Simulation summary

We ran r2SCAN on YbAl2S4 (Cccm) and found that its energy above hull (E$_{hull}$) is 1 meV/atom, its cohesion energy is 4.59 eV atom⁻¹, its ρ$_{calc}$ is 3.90 g/cm³ and its ΔE$_f$ with SOC is -1.574 eV atom⁻¹.

When Mo$_2$ZnMgN$_4$ (P$\bar{3}$m1) is calculated with r2SCAN, the energy above hull (E$_{hull}$) is 60 meV/atom, the cohesion energy is 4.89 eV atom⁻¹ and the ρ$_{calc}$ is 7.11 g/cm³.